{"compound": "AlN (aluminum nitride)", "system": "Na_Al defect", "method": "HSE06", "300 K emission peak width (FWHM) for capture of a CBM electron by the -1 charge state [eV]": 0.62}
{"compound": "LaAlO3", "space_group": "Cmcm", "system": "interstitial Al", "method": "r²SCAN with HSE06 band edges", "remark": "further charges may be stable", "free-to-bound emission linewidth at 300 K (hole capture in charge state +1) [eV]": 0.75}
{"compound": "2H-tin disulfide", "space_group": "P3̄m1", "system": "Snᵢ defect", "method": "HSE06", "remark": "further charges may be stable", "300 K emission peak width (FWHM) for capture of a CBM electron by the +3 charge state [eV]": 0.29}
{"compound": "rhombohedral Mg₃TeO₆ (magnesium orthotellurate)", "space_group": "R3̄", "system": "F_O defect, Wyckoff position 18f (0.03, 0.2, 0.4)", "method": "r²SCAN with HSE06 band edges", "remark": "further charges may be stable", "free-to-bound emission linewidth at 300 K (hole capture in charge state -1) [eV]": 0.75}
{"compound": "rhombohedral calcium nickel oxide Ca₄NiO₆", "space_group": "R3̄c", "system": "N_O defect", "method": "r²SCAN with HSE06 band edges", "free-to-bound emission linewidth at 300 K (hole capture in charge state -1) [eV]": 0.45}
{"compound": "rhombohedral Ba₇Zr(BO₃)₆", "space_group": "R3̄", "system": "V_B defect", "method": "r²SCAN with HSE06 band edges", "300 K emission peak width (FWHM) for capture of a CBM electron by the -2 charge state [eV]": 0.63}
{"compound": "triclinic SrSi₇P₁₀", "space_group": "P1", "system": "V_Sr defect", "method": "r²SCAN with HSE06 band edges", "remark": "further charges may be stable", "free-to-bound emission linewidth at 300 K (hole capture in charge state -2) [eV]": 0.25}
{"compound": "m-zirconia", "system": "Ta_Zr defect", "method": "HSE06", "remark": "further charges may be stable", "free-to-bound emission linewidth at 300 K (hole capture in charge state 0) [eV]": 0.64}
{"compound": "trigonal In₂TeO₆ (indium tellurate)", "space_group": "P321", "system": "Teᵢ defect", "method": "r²SCAN with HSE06 band edges", "remark": "further charges may be stable", "300 K emission peak width (FWHM) for capture of a CBM electron by the +6 charge state [eV]": 0.52}
{"compound": "sphene (calcium titanium silicate)", "space_group": "C2/c", "system": "N_O defect, Wyckoff position 8f (0.1, 0.21, 0.62)", "method": "r²SCAN with HSE06 band edges", "remark": "further charges may be stable", "300 K emission peak width (FWHM) for capture of a CBM electron by the 0 charge state [eV]": 0.81}
{"compound": "monoclinic calcium aluminum arsenide Ca₃Al₂As₄", "space_group": "C2/c", "system": "Al_Ca defect, 4e (0, 0.1, 0.25)", "method": "r²SCAN with HSE06 band edges", "free-to-bound emission linewidth at 300 K (hole capture in charge state 0) [eV]": 0.31}
{"compound": "Zr(PO4)F", "space_group": "C2/c", "system": "O vacancy, site 8f at 0.16 0.01 0.41", "method": "r²SCAN with HSE06 band edges", "free-to-bound emission linewidth at 300 K (hole capture in charge state -1) [eV]": 0.73}
{"compound": "tetragonal calcium zirconium vanadium oxide CaZrV₂O₈", "space_group": "I4̄m2", "system": "Li_Ca defect", "method": "r²SCAN with HSE06 band edges", "300 K emission peak width (FWHM) for capture of a CBM electron by the 0 charge state [eV]": 0.61}
{"compound": "orthorhombic BiSbSe3", "space_group": "Pnma", "system": "Sn on Bi's site", "method": "r²SCAN+rVV10 with HSE06 band edges", "remark": "further charges may be stable", "300 K emission peak width (FWHM) for capture of a CBM electron by the 0 charge state [eV]": 0.26}
{"compound": "monoclinic B₄C (boron carbide)", "space_group": "Cm", "system": "H_C defect, Wyckoff position 2a (0.57, 0, 0.92)", "method": "HSE06", "300 K emission peak width (FWHM) for capture of a CBM electron by the 0 charge state [eV]": 0.56}
{"compound": "stannite-type copper cadmium tin selenide", "system": "Sn_Cu defect", "method": "r²SCAN with HSE06 band edges", "remark": "further charges may be stable", "free-to-bound emission linewidth at 300 K (hole capture in charge state +1) [eV]": 0.20}
{"compound": "rhombohedral SrCaTeSe", "space_group": "R3m", "system": "N_Te defect", "method": "r²SCAN+rVV10 with HSE06 band edges", "remark": "further charges may be stable", "300 K emission peak width (FWHM) for capture of a CBM electron by the 0 charge state [eV]": 0.45}
{"compound": "orthorhombic MgSeO₄ (magnesium selenate)", "space_group": "Pnma", "system": "V_Mg defect", "method": "r²SCAN with HSE06 band edges", "300 K emission peak width (FWHM) for capture of a CBM electron by the -1 charge state [eV]": 0.82}
{"compound": "tetragonal CuInSiS₄", "space_group": "I4̄", "system": "Sn_In defect", "method": "r²SCAN with HSE06 band edges", "free-to-bound emission linewidth at 300 K (hole capture in charge state 0) [eV]": 0.37}
{"compound": "ferroelectric lithium tantalate", "space_group": "R3c", "system": "Nᵢ defect", "method": "DD-RSH-CAM", "300 K emission peak width (FWHM) for capture of a CBM electron by the +3 charge state [eV]": 1.07}
{"compound": "CdTe (cadmium telluride)", "system": "Cr_Cd defect", "method": "HSE06", "free-to-bound emission linewidth at 300 K (hole capture in charge state -1) [eV]": 0.21}
{"compound": "Dy3CuGeSe7", "space_group": "P63", "system": "Sb on Ge's site", "method": "r²SCAN with HSE06 band edges", "free-to-bound emission linewidth at 300 K (hole capture in charge state 0) [eV]": 0.30}
{"compound": "tetragonal KLi₂AsSe₄", "space_group": "I4̄2m", "system": "As_Li defect", "method": "r²SCAN+rVV10 with HSE06 band edges", "remark": "further charges may be stable", "free-to-bound emission linewidth at 300 K (hole capture in charge state 0) [eV]": 0.36}
{"compound": "orthorhombic barium calcium zinc phosphide BaCaZnP₂", "space_group": "Cmc2₁", "system": "C_P defect, Wyckoff position 4a (0, 0.16, 0.55)", "method": "r²SCAN+rVV10 with HSE06 band edges", "300 K emission peak width (FWHM) for capture of a CBM electron by the 0 charge state [eV]": 0.30}